Simulation summary

crystal & space group & case & functional & remark & result \\
\hline
Na2UO9P2 & #33 & oxygen-site nitrogen, site 4a at 0.04 0.53 0.78 & r²SCAN with HSE06 band edges & - & unpaired electrons (charge +1) 0.00; unpaired electrons (charge 0) 1; unpaired electrons (charge -1) 0.00 \\
beta-SrCN2 & #166 & strontium vacancy & r²SCAN with HSE06 band edges & further charges may be stable & unpaired electrons (charge 0) 0.00; unpaired electrons (charge -1) 1; unpaired electrons (charge -2) 0.00 \\